Calculated properties

When La2Cr2C3 [C2/m, monoclinic] is calculated with r2SCAN, the energy above the ground-state hull is 20 meV atom⁻¹, the E_coh per atom is 5.60 eV/atom, the Fermi-level density of states is 0.49 per eV per atom, the bare electronic specific heat coefficient γ is 8.19 mJ/(mol K²) and the density is 6.51 g/cm3.